ZrSiO4 (I41/amd), temperature: 300 by DFT-HSE06 → phonon thermal conductivity in the direction of highest conductivity at 300 K from HSE06 Boltzmann transport calculations 23.65 W/m-K, mean lattice contribution to the thermal conductivity at 300 K with all elements monoisotopic (Boltzmann equation, HSE06) 21.25 W/m-K, four-phonon scattering fraction for heat-carrying phonons at 300 K (BTE, HSE06) 3.7 %, κ-weighted median phonon MFP (HSE06, BTE, 300 K) 50.5 nm, HSE06 lattice thermal conductivity in the a direction at 300 K from the phonon BTE 19.45 W/m-K, b-axis lattice thermal conductivity at 300 K (HSE06, phonon BTE) 19.45 W/m-K [measured: thermal conductivity = 0.0401 W/(cm K) (zircon, single crystal, in the basal plane, 318.7 K, natural crystal with some impurity)]
monoclinic Tl2RuCl4F2 (C2/m, No. 12) by r²SCAN+rVV10 → average volume per atom 22.3 Å3/atom
orthorhombic IrCu3 (Pmmm, No. 47) by AM05 → minimum optical phonon frequency ω_min at the Γ point (imaginary modes negative) 99.73 cm⁻¹
4H-carborundum (P6_3mc, No. 186), sulfur dopant on a carbon site adjacent to hydrogen in an interstitial position by DFT-HSE06 (remark: S_C–H_i(+3) is lower with its parts further apart) → net spin moment at charge +3 0 μ_B
CrFe6Ge (Pm-3) by DFT-r2SCAN → Bader partial charge averaged over Cr sites 0.44 e, Bader partial charge averaged over Fe sites 0.01 e, Bader partial charge averaged over Ge sites -0.51 e
tetragonal NbSi2C3 (I-4m2, No. 119) by DFT (LDA) → calculated VBM–CBM gap 0.00 eV
Sr2Ni2In (C2/c) by DFT-r2SCAN → ε2^inter(0.5 eV) 62, ε2^inter(0.75 eV) 44, ε2^inter(1 eV) 36, ε2^inter(1.25 eV) 31, ε2^inter(1.5 eV) 22, ε2^inter(2 eV) 15
tetragonal SrNi2P2 (I4/mmm, No. 139), (101) face, outermost layer P, subsurface Ni by DFT-r2SCAN → electron work function 4.45 eV
monoclinic SrCuSbOSe2 (P2_1/m, No. 11) by GW (G₀W₀@r²SCAN) → QP weight at the VBM 0.71, Z_CBM 0.78
orthorhombic silver thioaluminate (Aem2, No. 39) by DFT-PBEsol → ΔE relative to the I-42d configuration 62.87 meV per atom
chalcopyrite BeGeN2, antisite germanium on the beryllium sublattice, chemical potentials set by the host's decomposition products by r²SCAN with HSE06 band edges (remark: further charges may be stable) → formation energy with the Fermi level at midgap 2.29 eV
trigonal Ge2Te3 (P-31m, No. 162), (10-11) face, outermost layer Te, subsurface Ge by r²SCAN+rVV10 → outward displacement of the outermost Te atoms relative to the slab centre -0.13 Å
warwickite MgGaO(BO3), (210) face, outermost layer 4 O, subsurface B, from the bulk band edges by DFT-HSE06 → surface ionization energy 7.50 eV
RbTmO2 (R-3m) by DFT-r2SCAN → highest infrared-active longitudinal optical mode frequency 509 cm⁻¹
La3CuSnSe7 (P63), -1.2% biaxial strain in the (0001) plane by DFT-r2SCAN → average volume per atom 26.6 Å3/atom
cubic MgHfRuPt (F-43m, No. 216) by DFT-r2SCAN → ωp 2.17 eV, Fermi velocity vF (rms) 5.64 ×10⁵ m/s, ρ0λ product 62.5 ×10⁻¹⁶ Ω m²
Mg2V4O9 (C2/c) by DFT-HSE06 → calculated VBM–CBM gap 0.98 eV
TiAl (101)/YTaO4 (001) interface by r²SCAN+rVV10 with HSE06 band edges (remark: this method failed a lab check: a barrier's change between two metals on one substrate) → n-type Schottky barrier height 1.33 eV, p-type Schottky barrier height 4.30 eV
tetragonal Nb4MnRu3 (P4/mmm, No. 123) by DFT-r2SCAN → closest Nb–Mn contact distance 2.64 Å, closest Nb–Ru contact distance 2.70 Å
rhombohedral YSnON (R3m, No. 160) by r²SCAN+rVV10 → shear modulus 22 GPa, Young's modulus 58 GPa
triclinic AlSbO3S (P-1, No. 2) by r²SCAN+rVV10 → average volume per atom 16.3 Å3/atom
cubic Co7NiSi16 (Fm-3m, No. 225), isolated Ga solute atom by DFT-r2SCAN → enthalpy of solution of Ga 0.40 eV, enthalpy of solution of Ga at saturation 0.48 eV, volume change per Ga solute atom 3.3 Å3
trigonal YCuTe2 (P3m1, No. 156), antisite yttrium on the copper sublattice, in the growth environment that most promotes this defect by r²SCAN+rVV10 with HSE06 band edges (remark: further charges may be stable) → formation energy with the Fermi level at midgap 2.00 eV
rhombohedral CaEuTe2 (R-3m, No. 166) by r²SCAN+rVV10 → calculated fundamental gap including spin–orbit effects 0.00 eV